Computed values

Q: What does the Bethe-Salpeter equation (on r2SCAN's bands) give for Rb4AuCl3 (P4/mmm, tetragonal)?
A: The BSE binding energy of the lowest singlet exciton is 1.009 eV, the E(first bright exciton) − E(S_1) is 0.000 meV, the total oscillator strength of the lowest bright exciton is 2.05 per nm³, the first bright exciton's oscillator strength in its most strongly absorbed polarisation is 6.1 per nm³ and the E(S_1) − E(T_1) is 605.1 meV.

Q: What does the Bethe-Salpeter equation (on r2SCAN's bands) give for MgGeTeO6 (P312, trigonal)?
A: The BSE binding energy of the lowest singlet exciton is 0.536 eV, the E(first bright exciton) − E(S_1) is 0.000 meV and the E(S_1) − E(T_1) is 343.6 meV.

Task: estimate the the Bethe-Salpeter equation (on r2SCAN's bands) result for MgS (P6_3mc, hexagonal).
Answer: BSE binding energy of the lowest singlet exciton 0.287 eV, E(first bright exciton) − E(S_1) 0.000 meV, splitting between the lowest singlet and the first non-dark singlet 0.000 meV, total oscillator strength of the lowest bright exciton 1.29 per nm³, first bright exciton's oscillator strength in its most strongly absorbed polarisation 3.9 per nm³ and E(S_1) − E(T_1) 28.8 meV

Q: What does the Bethe-Salpeter equation (on r2SCAN's bands) give for HgHCO2 (C2/m, monoclinic)?
A: The BSE binding energy of the lowest singlet exciton is 1.022 eV, the E(first bright exciton) − E(S_1) is 74 meV, the splitting between the lowest singlet and the first non-dark singlet is 74 meV, the total oscillator strength of the lowest bright exciton is 3.51 per nm³, the first bright exciton's oscillator strength in its most strongly absorbed polarisation is 10.5 per nm³ and the E(S_1) − E(T_1) is 447.0 meV.

Task: estimate the the Bethe-Salpeter equation (on r2SCAN's bands) result for tetragonal LaNbO4 (gap: HSE06).
Answer: BSE binding energy of the lowest singlet exciton 1.115 eV, E(first bright exciton) − E(S_1) 98 meV, total oscillator strength of the lowest bright exciton 0.24 per nm³, first bright exciton's oscillator strength in its most strongly absorbed polarisation 0.7 per nm³ and E(S_1) − E(T_1) 165.0 meV

Q: What does the Bethe-Salpeter equation (on r2SCAN's bands) give for RbSbF6 (R-3, rhombohedral) (gap: G0W0)?
A: The BSE binding energy of the lowest singlet exciton is 3.221 eV, the E(first bright exciton) − E(S_1) is 828 meV, the splitting between the lowest singlet and the first non-dark singlet is 634 meV, the total oscillator strength of the lowest bright exciton is 2.09 per nm³, the first bright exciton's oscillator strength in its most strongly absorbed polarisation is 3.1 per nm³ and the E(S_1) − E(T_1) is 378.6 meV.

Task: estimate the the Bethe-Salpeter equation (on r2SCAN's bands) result for Ca(OH)F (P2_13, cubic) (gap: G0W0).
Answer: BSE binding energy of the lowest singlet exciton 1.131 eV, E(first bright exciton) − E(S_1) 0.000 meV, splitting between the lowest singlet and the first non-dark singlet 0.000 meV, total oscillator strength of the lowest bright exciton 4.41 per nm³, first bright exciton's oscillator strength in its most strongly absorbed polarisation 4.4 per nm³ and E(S_1) − E(T_1) 204.1 meV

Q: What does the Bethe-Salpeter equation (on r2SCAN's bands) give for Y2UO6 (Immm, orthorhombic)?
A: The BSE binding energy of the lowest singlet exciton is 0.690 eV and the E(S_1) − E(T_1) is 14.3 meV.

Task: estimate the the Bethe-Salpeter equation (on r2SCAN's bands) result for karrooite (MgTi2O5) (Cmcm, orthorhombic).
Answer: BSE binding energy of the lowest singlet exciton 0.699 eV, E(first bright exciton) − E(S_1) 182 meV, splitting between the lowest singlet and the first non-dark singlet 182 meV, total oscillator strength of the lowest bright exciton 2.15 per nm³, first bright exciton's oscillator strength in its most strongly absorbed polarisation 6.4 per nm³ and E(S_1) − E(T_1) 35.2 meV

Q: What does the Bethe-Salpeter equation (on r2SCAN's bands) give for anti-K2NiF4-type K4OBr2?
A: The BSE binding energy of the lowest singlet exciton is 0.684 eV, the E(first bright exciton) − E(S_1) is 414 meV, the total oscillator strength of the lowest bright exciton is 0.14 per nm³ and the E(S_1) − E(T_1) is 20.5 meV.

Q: What does the Bethe-Salpeter equation (on r2SCAN's bands) give for olivine-type Na2BeF4 (gap: G0W0)?
A: The BSE binding energy of the lowest singlet exciton is 2.113 eV, the E(first bright exciton) − E(S_1) is 275 meV, the splitting between the lowest singlet and the first non-dark singlet is 177 meV, the total oscillator strength of the lowest bright exciton is 0.93 per nm³, the first bright exciton's oscillator strength in its most strongly absorbed polarisation is 2.8 per nm³ and the E(S_1) − E(T_1) is 147.6 meV.

Q: What does the Bethe-Salpeter equation (on r2SCAN's bands) give for BaAg2O2 (I4_1/amd, tetragonal)?
A: The BSE binding energy of the lowest singlet exciton is 0.238 eV.

Q: What does the Bethe-Salpeter equation (on r2SCAN's bands) give for Li2SiN2 (I-42d)?
A: The BSE binding energy of the lowest singlet exciton is 0.573 eV, the E(first bright exciton) − E(S_1) is 0.000 meV, the total oscillator strength of the lowest bright exciton is 4.80 per nm³, the first bright exciton's oscillator strength in its most strongly absorbed polarisation is 14.4 per nm³ and the E(S_1) − E(T_1) is 117.4 meV.

Task: estimate the the Bethe-Salpeter equation (on r2SCAN's bands) result for K2NiF4-type K2MgF4.
Answer: BSE binding energy of the lowest singlet exciton 1.923 eV, E(first bright exciton) − E(S_1) 0.000 meV, total oscillator strength of the lowest bright exciton 4.73 per nm³, first bright exciton's oscillator strength in its most strongly absorbed polarisation 7.1 per nm³ and E(S_1) − E(T_1) 247.3 meV

Q: What does the Bethe-Salpeter equation (on r2SCAN's bands) give for GaAlF4 (P4/mmm)?
A: The BSE binding energy of the lowest singlet exciton is 1.140 eV, the E(first bright exciton) − E(S_1) is 0.000 meV, the total oscillator strength of the lowest bright exciton is 7.83 per nm³, the first bright exciton's oscillator strength in its most strongly absorbed polarisation is 11.7 per nm³ and the E(S_1) − E(T_1) is 1101.6 meV.

Task: estimate the the Bethe-Salpeter equation (on r2SCAN's bands) result for Li3Ge4Cl11 (C2, monoclinic).
Answer: BSE binding energy of the lowest singlet exciton 0.655 eV, E(first bright exciton) − E(S_1) 0.000 meV, splitting between the lowest singlet and the first non-dark singlet 0.000 meV, total oscillator strength of the lowest bright exciton 3.38 per nm³, first bright exciton's oscillator strength in its most strongly absorbed polarisation 10.1 per nm³ and E(S_1) − E(T_1) 439.2 meV

Task: estimate the the Bethe-Salpeter equation (on r2SCAN's bands) result for t-BaSnF4.
Answer: BSE binding energy of the lowest singlet exciton 0.939 eV, E(first bright exciton) − E(S_1) 0.000 meV, total oscillator strength of the lowest bright exciton 6.46 per nm³, first bright exciton's oscillator strength in its most strongly absorbed polarisation 9.7 per nm³ and E(S_1) − E(T_1) 595.0 meV

Q: What does the Bethe-Salpeter equation (on r2SCAN's bands) give for CsRbSnClF3 (Pnma, orthorhombic)?
A: The BSE binding energy of the lowest singlet exciton is 1.172 eV, the E(first bright exciton) − E(S_1) is 2 meV, the splitting between the lowest singlet and the first non-dark singlet is 2 meV, the total oscillator strength of the lowest bright exciton is 1.63 per nm³, the first bright exciton's oscillator strength in its most strongly absorbed polarisation is 4.9 per nm³ and the E(S_1) − E(T_1) is 563.9 meV.

Q: What does the Bethe-Salpeter equation (on r2SCAN's bands) give for CsSiBr3 (P2_1/m, monoclinic)?
A: The BSE binding energy of the lowest singlet exciton is 1.121 eV, the E(first bright exciton) − E(S_1) is 27 meV, the total oscillator strength of the lowest bright exciton is 1.23 per nm³ and the E(S_1) − E(T_1) is 1000.1 meV.

Q: What does the Bethe-Salpeter equation (on r2SCAN's bands) give for KBH4 (P3m1, trigonal)?
A: The BSE binding energy of the lowest singlet exciton is 1.501 eV, the E(first bright exciton) − E(S_1) is 0.000 meV, the total oscillator strength of the lowest bright exciton is 12.12 per nm³, the first bright exciton's oscillator strength in its most strongly absorbed polarisation is 18.2 per nm³ and the E(S_1) − E(T_1) is 497.7 meV.

Task: estimate the the Bethe-Salpeter equation (on r2SCAN's bands) result for Cu2ZrCl6 (C2/m, monoclinic).
Answer: BSE binding energy of the lowest singlet exciton 1.255 eV, E(first bright exciton) − E(S_1) 338 meV, total oscillator strength of the lowest bright exciton 0.37 per nm³, first bright exciton's oscillator strength in its most strongly absorbed polarisation 1.1 per nm³ and E(S_1) − E(T_1) 39.4 meV

Task: estimate the the Bethe-Salpeter equation (on r2SCAN's bands) result for KNbN2 (I-42d).
Answer: BSE binding energy of the lowest singlet exciton 0.303 eV, E(first bright exciton) − E(S_1) 0.000 meV, splitting between the lowest singlet and the first non-dark singlet 0.000 meV, total oscillator strength of the lowest bright exciton 3.59 per nm³, first bright exciton's oscillator strength in its most strongly absorbed polarisation 5.4 per nm³ and E(S_1) − E(T_1) 55.8 meV

Task: estimate the the Bethe-Salpeter equation (on r2SCAN's bands) result for antifluorite Rb2S (Fm-3m, cubic).
Answer: BSE binding energy of the lowest singlet exciton 0.646 eV, E(first bright exciton) − E(S_1) 0.000 meV, splitting between the lowest singlet and the first non-dark singlet 0.000 meV, total oscillator strength of the lowest bright exciton 2.70 per nm³, first bright exciton's oscillator strength in its most strongly absorbed polarisation 2.7 per nm³ and E(S_1) − E(T_1) 131.1 meV

Task: estimate the the Bethe-Salpeter equation (on r2SCAN's bands) result for SiI3 (R-3, rhombohedral).
Answer: BSE binding energy of the lowest singlet exciton 0.897 eV, E(first bright exciton) − E(S_1) 168 meV, total oscillator strength of the lowest bright exciton 0.54 per nm³, first bright exciton's oscillator strength in its most strongly absorbed polarisation 1.6 per nm³ and E(S_1) − E(T_1) 305.7 meV

Q: What does the Bethe-Salpeter equation (on r2SCAN's bands) give for Rb2KBiBr6 (Fm-3m, cubic)?
A: The BSE binding energy of the lowest singlet exciton is 0.990 eV, the E(first bright exciton) − E(S_1) is 0.000 meV and the E(S_1) − E(T_1) is 737.4 meV.

Task: estimate the the Bethe-Salpeter equation (on r2SCAN's bands) result for SbPS4 (C222_1, orthorhombic).
Answer: BSE binding energy of the lowest singlet exciton 0.179 eV, splitting between the lowest singlet and the first non-dark singlet 0.000 meV and E(S_1) − E(T_1) 49.1 meV

Task: estimate the the Bethe-Salpeter equation (on r2SCAN's bands) result for Na2TiO3 (P2_1/c, monoclinic) (gap: G0W0).
Answer: BSE binding energy of the lowest singlet exciton 1.972 eV, E(first bright exciton) − E(S_1) 0.000 meV, splitting between the lowest singlet and the first non-dark singlet 0.000 meV, total oscillator strength of the lowest bright exciton 0.12 per nm³, first bright exciton's oscillator strength in its most strongly absorbed polarisation 0.4 per nm³ and E(S_1) − E(T_1) 61.0 meV

Task: estimate the the Bethe-Salpeter equation (on r2SCAN's bands) result for cristobalite-type BPO4 (I-4, tetragonal).
Answer: BSE binding energy of the lowest singlet exciton 1.356 eV, E(first bright exciton) − E(S_1) 627 meV, total oscillator strength of the lowest bright exciton 0.13 per nm³, first bright exciton's oscillator strength in its most strongly absorbed polarisation 0.4 per nm³ and E(S_1) − E(T_1) 421.2 meV

Task: estimate the the Bethe-Salpeter equation (on r2SCAN's bands) result for Li5InO4 (P2/m, monoclinic).
Answer: BSE binding energy of the lowest singlet exciton 0.699 eV, E(first bright exciton) − E(S_1) 0.000 meV, total oscillator strength of the lowest bright exciton 1.89 per nm³, first bright exciton's oscillator strength in its most strongly absorbed polarisation 5.7 per nm³ and E(S_1) − E(T_1) 364.5 meV

Q: What does the Bethe-Salpeter equation (on r2SCAN's bands) give for Al2CF2 (P-3m1, trigonal)?
A: The BSE binding energy of the lowest singlet exciton is 0.367 eV and the E(S_1) − E(T_1) is 14.3 meV.

Q: What does the Bethe-Salpeter equation (on r2SCAN's bands) give for SrGaH5 (R-3c)?
A: The BSE binding energy of the lowest singlet exciton is 0.413 eV, the E(first bright exciton) − E(S_1) is 0.000 meV, the splitting between the lowest singlet and the first non-dark singlet is 0.000 meV, the total oscillator strength of the lowest bright exciton is 1.05 per nm³, the first bright exciton's oscillator strength in its most strongly absorbed polarisation is 1.6 per nm³ and the E(S_1) − E(T_1) is 74.6 meV.

Task: estimate the the Bethe-Salpeter equation (on r2SCAN's bands) result for BaNbO2N (P4mm, tetragonal).
Answer: BSE binding energy of the lowest singlet exciton 0.219 eV and E(S_1) − E(T_1) 17.5 meV